DFT results

When TiLiNSe (Pmmn, #59) is calculated with r2SCAN+rVV10, the unit-cell volume (Z = 2) is 114.2 Å³ and the volume per atom is 14.28 Å³.